Y2Pd3Zn (P63/mmc) | DFT (r2SCAN) | main component Vzz of the EFG tensor at Pd -8.53 ×10²¹ V/m² | EFG asymmetry (Pd) 0.79 | abs(CQ) for Pd 136 MHz | highest zero-field quadrupole resonance frequency of the Pd nuclei 37.3 MHz | main component Vzz of the EFG tensor at Zn -3.91 ×10²¹ V/m² | EFG asymmetry (Zn) 0.00
InGeMoO6 (P4_2nm) | r²SCAN+U and HSE06 | k²_max (thickness-shear mode) 1.5 % | highest e31,f under substrate clamping 0.99 C/m² | largest energy harvesting figure of merit e31,f²/ε 3.5 GPa
ordered Sr0.5Ca0.5SnTe2 (P2/m) | r²SCAN + spin-orbit coupling | 900 K thermoelectric power (TEP) without doping -33 uV/K
Cd8Te7Se (F-43m), (110) surface, ending in Cd4Te3Se over Cd4Te4, from the bulk band edges | r²SCAN+rVV10 | surface electron affinity 4.5 eV